compound  symmetry  method  electron band mass [m0]
rhombohedral B5AlN4P2  R3  AM05  0.73
monoclinic C10H10N2O2  P21/c  r2SCAN+rVV10  7.80